Computed values

At the hybrid DFT (HSE06) level, MgCu2Li2Si4O12 (P-1, triclinic) shows a HSE06 maximum zone-center phonon frequency without the non-analytical term correction of 1083 cm⁻¹, a band strength A of the most intense infrared absorption with the HSE06 hybrid functional of 2151 km/mol per formula unit, a total IR intensity per unit volume (HSE06) of 65.67 km/mol per Å³ and a strongest IR line intensity normalized to the sum of all IR intensities, calculated with HSE06 of 15 %.
According to hybrid DFT (HSE06), the lithium thorium chloride Li2ThCl6 (P-31m, trigonal) has a HSE06 maximum zone-center phonon frequency without the non-analytical term correction of 296 cm⁻¹, a band strength A of the most intense infrared absorption with the HSE06 hybrid functional of 1601 km/mol per formula unit, a total IR intensity per unit volume (HSE06) of 13.05 km/mol per Å³, a strongest IR line intensity normalized to the sum of all IR intensities, calculated with HSE06 of 55 % and a ν (strongest IR line, HSE06) of 165 cm⁻¹.
According to hybrid DFT (HSE06), Cu3Mo2O10H2 (P-1, triclinic) has a HSE06 maximum zone-center phonon frequency without the non-analytical term correction of 3723 cm⁻¹, a band strength A of the most intense infrared absorption with the HSE06 hybrid functional of 3111 km/mol per formula unit, a total IR intensity per unit volume (HSE06) of 50.41 km/mol per Å³, a strongest IR line intensity normalized to the sum of all IR intensities, calculated with HSE06 of 28 % and a ν (strongest IR line, HSE06) of 809 cm⁻¹.